Computed values

monoclinic perovskite bismuth scandium oxide was studied in r2SCAN, where its field gradient Vzz (Bi) equals -45.5 ×10²¹ V/m², its field gradient's asymmetry (Bi) equals 0.34, its quadrupole coupling size (Bi) equals 464 MHz and its highest NQR line (Bi) equals 76.6 MHz.

LaY$_2$Co$_9$ (R$\bar{3}$m) was studied in r2SCAN, where its nearest neighbours (Co–Co) equals 2.35 Å, its nearest neighbours (Y–Co) equals 2.94 Å and its nearest neighbours (La–Co) equals 2.98 Å.

Within r2SCAN + SOC, ThAs2 (Pnma) (remark: The undoped crystal's own electrons and holes change the coefficient by 10 μV/K or more up to 10²⁰ per cm³ at 300 K, up to 10²⁰ at 600 K and up to 10²⁰ at 900 K, and the second set's often at heavier doping and lower temperature too. Those values hang on the overlap, and on giving electrons and holes the same relaxation time. r2SCAN can close a real gap. HSE06 gives these bands no gap) is found to have a undoped conductivity over relaxation time (300 K) of 11 ×10¹⁸ per Ω m s, a undoped conductivity over relaxation time (600 K) of 15 ×10¹⁸ per Ω m s and a undoped conductivity over relaxation time (900 K) of 19 ×10¹⁸ per Ω m s.

Y$_4$FeBi (C2/c) was studied in r2SCAN, where its states at the Fermi level equals 0.48 per eV per atom.

Within r2SCAN, ytterbium oxysulfide (P$\bar{3}$m1) (temp. 600 K) is found to have a lattice thermal conductivity (a) of 7.9 W/(m K), a lattice thermal conductivity (b) of 7.9 W/(m K) and a lattice thermal conductivity (c) of 4.4 W/(m K).

sodium tetrahydroxocuprate (Pna2$_1$) was studied in r2SCAN, where its calculated least direct gap equals 2.44 eV.

Hf3Zr3RhBi2 (P-62m) was studied in r2SCAN, where its permittivity at 633 nm (ε1) equals 1.3 and its permittivity at 633 nm (ε2) equals 21.

Tl3UF7 (Cm, monoclinic) was studied in r2SCAN+U, where its net magnetic moment equals 0.18 μB/atom.